Ca2LaInTe4 (P2/m) by r²SCAN+rVV10 => vibrational entropy S_vib at T = 50 K 65.6 J/(mol K), vibrational entropy S_vib at T = 100 K 161.6 J/(mol K), vibrational entropy S_vib at T = 200 K 285.6 J/(mol K), vibrational entropy S_vib at T = 298 K 362.4 J/(mol K), vibrational entropy S_vib at T = 600 K 500.8 J/(mol K), vibrational entropy S_vib at T = 1000 K 602.4 J/(mol K)
Co3Ta2Se8 (No. 55) by r2SCAN => E_hull 49 meV per atom, atomization energy per atom 4.45 eV per atom, N(E_F) 0.20 per eV per atom, bare Sommerfeld coefficient 6.2 mJ/(mol K²), crystallographic density D_x 6.91 g/cm³, energy of formation including the spin-orbit interaction -0.578 eV per atom
TaW2Mo (No. 216) by PBEsol => lowest zone-centre optic mode frequency (negative when imaginary) 172.1 cm^-1, linear CTE α_avg (300 K) 4.614 10⁻⁶/K, Gruneisen gamma at 300 K 1.608, Cp (300 K) 95.76 J/(mol K), 298.15 K entropy 126.32 J/(mol K)
melt-quenched amorphous LaAlOx (La:Al = 72:28) by r²SCAN+rVV10 (remark: a learned potential made the glass) => vibrational entropy at 300 K 2.84 k_B per atom, phonon zero-point energy 59.5 meV per atom
Ga3BP4 (No. 115) by PBEsol => lowest zone-centre optic mode frequency (negative when imaginary) 89.40 cm^-1, linear CTE α_avg (300 K) 4.833 10⁻⁶/K, Gruneisen gamma at 300 K 0.738, Cp (300 K) 166.24 J/(mol K), 298.15 K entropy 180.56 J/(mol K)
LaCu2AlGe (P4/nmm) by r2SCAN => E_hull 22 meV per atom, atomization energy per atom 4.40 eV per atom, N(E_F) 0.39 per eV per atom, bare Sommerfeld coefficient 4.60 mJ/(mol K²), crystallographic density D_x 6.65 g/cm³
La2MgCBi (P4/mmm) by r²SCAN+rVV10 => E_hull 95 meV per atom, atomization energy per atom 4.68 eV per atom, N(E_F) 0.37 per eV per atom, bare Sommerfeld coefficient 4.40 mJ/(mol K²), crystallographic density D_x 6.90 g/cm³, energy of formation including the spin-orbit interaction -0.563 eV per atom
Ca4SiBi (No. 15) by r2SCAN => E_hull 93 meV per atom, atomization energy per atom 3.19 eV per atom, N(E_F) 0.24 per eV per atom, bare Sommerfeld coefficient 3.36 mJ/(mol K²), crystallographic density D_x 3.44 g/cm³, energy of formation including the spin-orbit interaction -0.633 eV per atom
Sr2Br3Cl (P-4m2) by r2SCAN => linear CTE α_avg (300 K) 25.27 10⁻⁶/K, Gruneisen gamma at 300 K 1.975, Cp (300 K) 152.94 J/(mol K), 298.15 K entropy 270.24 J/(mol K)
In2PBi (No. 122) by PET-OMAD-S (machine-learned potential) => lowest zone-centre optic mode frequency (negative when imaginary) 29.76 cm^-1, linear CTE α_avg (300 K) 9.196 10⁻⁶/K, Gruneisen gamma at 300 K 0.983, Cp (300 K) 95.36 J/(mol K), 298.15 K entropy 169.48 J/(mol K)
Ti8C4ON3 (No. 166) by r2SCAN => E_hull 8 meV per atom, atomization energy per atom 6.94 eV per atom, N(E_F) 0.36 per eV per atom, bare Sommerfeld coefficient 13.6 mJ/(mol K²), crystallographic density D_x 5.16 g/cm³
Ti2Nb4Ge5 (Ibam) by r2SCAN => E_hull 13 meV per atom, atomization energy per atom 5.53 eV per atom, N(E_F) 0.45 per eV per atom, bare Sommerfeld coefficient 11.7 mJ/(mol K²), crystallographic density D_x 7.75 g/cm³
SrPd2Sn (No. 62) by r2SCAN => E_hull 0.0 meV per atom, atomization energy per atom 4.06 eV per atom, N(E_F) 0.44 per eV per atom, bare Sommerfeld coefficient 4.12 mJ/(mol K²), crystallographic density D_x 7.66 g/cm³, energy of formation including the spin-orbit interaction -0.740 eV per atom
Mn2CrGa (No. 225) by r2SCAN => E_hull 0.0 meV per atom, atomization energy per atom 3.35 eV per atom, N(E_F) 0.57 per eV per atom, bare Sommerfeld coefficient 5.32 mJ/(mol K²), crystallographic density D_x 6.64 g/cm³
Hf(AsO4)F (C2/m) by r2SCAN => constant-volume heat capacity (Cv, 50 K) 20.3 J/(mol K), constant-volume heat capacity (Cv, 100 K) 56.7 J/(mol K), constant-volume heat capacity (Cv, 200 K) 104.3 J/(mol K), constant-volume heat capacity (Cv, 298 K) 128.8 J/(mol K), constant-volume heat capacity (Cv, 600 K) 158.2 J/(mol K), constant-volume heat capacity (Cv, 1000 K) 168.0 J/(mol K)
La3MgIn2 (No. 164) by r2SCAN => E_hull 28 meV per atom, atomization energy per atom 3.54 eV per atom, N(E_F) 0.72 per eV per atom, bare Sommerfeld coefficient 10.20 mJ/(mol K²), crystallographic density D_x 5.96 g/cm³